Q: What does AMSET (on r2SCAN's bands) give for tetragonal ZnErAsO (P4/nmm)?
A: The electron mobility μn in the solar cell is 11.8 cm²/(V s) and the μp in the cell is 36.6 cm²/(V s).

Task: estimate the AMSET (on r2SCAN's bands) result for TaOI2Br (Cm) (light: lamp, lifetime: 1, gap: HSE06, bands: semilocal).
Answer: electron mobility μn in the solar cell 0.7 cm²/(V s) and μp in the cell 6.6 cm²/(V s)